Formula & Space group & Method & Result \\
\hline
La3BiS6 & P2_1/m & r2SCAN & unit cell volume 497.6 Å³; number of formula units Z 2; volume per atom 24.88 Å³ \\
delafossite LuAgO2 & R-3m & r2SCAN & unit cell volume (hexagonal axes) 188.8 Å³; number of formula units Z 3 \\
Th2Se5 & Pbcn & HSE06 & unit cell volume (28 atoms) 682.9 Å³ \\
RePt6Cu2 & P-3m1 & PBEsol & unit cell volume (Z = 1) 128.2 Å³ \\
Sn2SiO4 & C2/c & r²SCAN+U & unit cell volume (28 atoms) 534.8 Å³ \\
PoCl & C2/m & r²SCAN+D3(BJ) & unit cell volume 494.9 Å³; number of formula units Z 8; volume per atom 30.93 Å³ \\
GaAl2BP4 & Pm & PET-OMat-S (machine-learned potential) & unit cell volume 293.6 Å³; number of atoms in the cell 16; volume per atom 18.35 Å³ \\
Be2PdI6 & C2/m & optB86b-vdW & unit cell volume (Z = 2) 611.3 Å³ \\
RbNa2Sc2InO6 & P63/mmc & HSE06 & unit cell volume 309.1 Å³; number of atoms in the cell 24 \\
dimagnesium silicide (Mg2Si) & P6_222 & PBE & unit cell volume 354.6 Å³; number of atoms in the cell 18 \\
Sr6CTeCl6 & P4/mmm & r2SCAN & unit cell volume 441.5 Å³; number of formula units Z 1 \\
CdAlSbS & R3m & PBEsol & unit cell volume (hexagonal axes, Z = 3) 321.8 Å³ \\
Bi2VPO8 & I-4 & PET-OMAD-S (machine-learned potential) & unit cell volume 291.8 Å³; number of atoms in the cell 24 \\
K2NaTiOF5 & I4mm & SevenNet-l3i5 (machine-learned potential) & unit cell volume 305.1 Å³; number of atoms in the cell 20 \\
VZn2Al & P4/mmm & r2SCAN & unit cell volume (Z = 1) 54.89 Å³ \\
Bi3GaSe6 & R3m & PET-OMAD-S+D3(BJ) (machine-learned potential) & unit cell volume (hexagonal axes, 30 atoms) 740.3 Å³; volume per atom 24.68 Å³ \\
CdTe & P63/mmc & MACE-MPA-0 (machine-learned potential) & unit cell volume 116.2 Å³; number of atoms in the cell 4 \\
Y2Sc2Se3S & Pm & r2SCAN & unit cell volume (8 atoms) 172.5 Å³ \\
potassium metaaluminate (KAlO2) & Fd-3m & PBEsol+D3 & unit cell volume (32 atoms) 513.4 Å³; volume per atom 16.04 Å³ \\
Sc3Ag2C & Cmmm & r2SCAN & unit cell volume (Z = 2) 215.0 Å³; volume per atom 17.92 Å³ \\
ScRuSn & P-62m & r2SCAN & unit cell volume 168.9 Å³; number of atoms in the cell 9 \\
RuNiCuAl3 & P4mm & rev-vdW-DF2 & unit cell volume 77.30 Å³; number of formula units Z 1; volume per atom 12.88 Å³ \\
Ga2PAs & Pmc2_1 & MACE-MPA-0 (machine-learned potential) & unit cell volume 178.5 Å³; number of formula units Z 2; volume per atom 22.32 Å³ \\
Zr4MoGe3 & P-31m & r2SCAN & unit cell volume (16 atoms) 300.2 Å³; volume per atom 18.76 Å³ \\